intermetallic V₇Fe₆ (space group #166) by PBEsol+SOC => total magnetic moment 4.28 μB per formula unit
Si3B3P3H16 (space group I212121) by r²SCAN => total magnetic moment per formula unit 0.00 μB
scandium manganese carbide (ScMn₃C) (space group #221) by r²SCAN => magnetic moment 0.00 μB per formula unit
Pt₂SeS (space group #132) by r2SCAN+rVV10 => total magnetic moment 0.00 μB per formula unit
NaSbO2(OH)2 (space group P-1) by r2SCAN+rVV10 => magnetic moment 0.00 μB per formula unit
magnesium manganese iron oxide (MgMnFeO₄) (space group #74) by r2SCAN+U => magnetic moment 0.00 μB/formula unit
bismuth cobalt nickel oxide (Bi₂CoNiO₆) (space group #15) by PBE+U (remark: another spin order may be lower) => total magnetic moment per formula unit 3.0 μB
orthorhombic VIr by GGA-PBEsol => total spin moment 0.00 μB/formula unit
lithium thallium tin selenide (Li₂Tl₂Sn₇Se₉) (space group #44) by r2SCAN+rVV10 => total magnetic moment 0.00 μB/formula unit
BaCo2(PO4)2·H2O (space group C2) by r2SCAN+U => net moment 0.00 μB/formula unit
Sn2Sb2Te2S3 (space group P-3m1) by HSE06+D3 => magnetic moment per formula unit 0.00 μB
Zn₃Ge₃N₄ (space group #4) by r²SCAN => net moment 0.00 μB/formula unit
BaLa2O4 (space group R-3m) by r2SCAN+rVV10 => total magnetic moment per formula unit 0.00 μ_B
Sr5H2Si2O8 (space group P21/c) by HSE06 => magnetic moment 0.00 μB/formula unit
Zr2Co3Si (space group R-3m) by r²SCAN => total spin moment 0.00 μB per formula unit
Li₆O₂Te (space group #162) by HSE06 => total magnetic moment per formula unit 0.00 μB
Ba₇CaCu₄Ir₄O₂₄ (space group #3) by r2SCAN+U => total magnetic moment 0.00 μB per formula unit
Ca2CrOsO6 (space group R3) by r²SCAN => total magnetic moment 0.00 μB per formula unit
yttrium tantalum niobium silicide (Y₂TaNbSi₂) (space group #115) by r²SCAN => net magnetic moment 1.3 μB per formula unit
Sr5Co2V3O14 (space group P-3m1) by PBE+U (remark: another spin order may be lower) => total spin moment 4.99 μB per formula unit
calcium gold silicide (CaAu₇Si₂) (space group #65) by r²SCAN => total spin moment 0.00 μB per formula unit
La2TiGaO6 (space group P4/mmm) by GGA-PBE (remark: another spin order may be lower) => total spin moment 0.54 μB per formula unit
FeSi-type PtAl by r²SCAN => net moment 0.00 μB/formula unit
intermetallic FeCoPt₂ (space group #123) by r²SCAN => magnetic moment per formula unit 5.98 μB